Calculated properties

C2 Mg1 in P42/mnm, no. 136 | rev-vdW-DF2 | unit cell volume: 76.17 Å³ | number of formula units Z: 2 | volume per atom: 12.70 Å³
Cl1 Fe1 Li1 O6 in P312, no. 149 | PBEsol | unit cell volume: 86.65 Å³ | number of atoms in the cell: 9
Ag2TeI6 in P-31m | rVV10 | unit cell volume (Z = 1): 327.7 Å³
Ba1 In4 Sr3 Zn4 in Pm, no. 6 | PBEsol | unit cell volume: 315.0 Å³ | number of atoms in the cell: 12
Hf1 N2 O1 Ti2 in I4mm, no. 107 | LDA | unit cell volume (12 atoms): 119.6 Å³ | volume per atom: 9.965 Å³
hexagonal-diamond Ge in P63/mmc, no. 194 | LDA | unit cell volume (4 atoms): 87.27 Å³ | volume per atom: 21.82 Å³
LiTmSiO4 in Pnma | HSE06 | unit cell volume (28 atoms): 326.2 Å³ | volume per atom: 11.65 Å³
CaAu2Ga in Pnma | r2SCAN | unit cell volume (Z = 4): 325.1 Å³ | volume per atom: 20.32 Å³
Al6 Fe3 Mo1 Si2 in C222, no. 21 | r2SCAN | unit cell volume (24 atoms): 312.5 Å³ | volume per atom: 13.02 Å³
Hf1 S4 Sr2 in Pbam, no. 55 | r2SCAN+rVV10 | unit cell volume: 344.8 Å³ | number of atoms in the cell: 14
Al4 Co1 Cu1 Ta4 in Amm2, no. 38 | HSE06 | unit cell volume: 308.7 Å³ | number of atoms in the cell: 20
S1 Se2 Zn3 in P3m1, no. 156 | SOGGA | unit cell volume: 253.3 Å³ | number of formula units Z: 2 | volume per atom: 21.11 Å³